DFT results

gallium scandium phosphide (GaScP₂) [P4/mmm] / DFT (PBE) / volume of the conventional unit cell: 73.90 Å³ / number of formula units Z: 1 / volume per atom: 18.48 Å³
intermetallic Ir₄Pd [I4/m] / DFT (PBEsol) / volume of the unit cell: 141.1 Å³ / number of atoms in the cell: 10
CoPb2 [I4/mcm] / r2SCAN meta-GGA / unit-cell volume (12 atoms): 267.4 Å³
copper mercury indium sulfide (CuHg₂InS₄) [I-4] / HSE06 hybrid DFT / unit cell volume: 377.9 Å³ / number of formula units Z: 2
HfTi3C4 [Cmmm] / r2SCAN meta-GGA / unit cell volume (16 atoms): 172.2 Å³
Al3 As1 B2 P4 [R3m] / r2SCAN meta-GGA / conventional cell volume (hexagonal axes): 523.1 Å³ / number of formula units Z: 3
Mo1 O32 Te7 Zn8 [C2] / r2SCANh / unit cell volume (Z = 2): 1057 Å³
Ag4 Br2 Cl1 H1 [P2/m] / DFT (PBEsol) / unit cell volume: 151.1 Å³ / number of atoms in the cell: 8
Mg3 Se2 Te1 [P3m1] / DFT-LDA / volume of the conventional unit cell: 169.0 Å³ / number of formula units Z: 1
ZrCuSi [P63/mmc] / OFR2 / cell volume V: 93.33 Å³ / number of atoms in the cell: 6
Na2PbS2 [P-3m1] / DFT-LDA / unit cell volume: 114.9 Å³ / number of formula units Z: 1 / volume per atom: 22.98 Å³
Fr1 O5 P1 V1 [P2₁2₁2₁] / r2SCAN+U / cell volume V: 574.4 Å³ / number of atoms in the cell: 32
intermetallic AuAl [Pnma] / LDA+SOC / cell volume: 132.2 Å³ / number of atoms in the cell: 8 / volume per atom: 16.53 Å³
C2H6Br5SeTa [Cmc21] / rVV10 / conventional cell volume: 1176 Å³ / number of formula units Z: 4
C1 Hf1 N1 Ti1 [P4/mmm] / r2SCAN meta-GGA / unit cell volume (4 atoms): 44.30 Å³
Cd2SeTe [P-6m2] / DFT (PBE) / volume of the unit cell: 106.2 Å³ / number of formula units Z: 1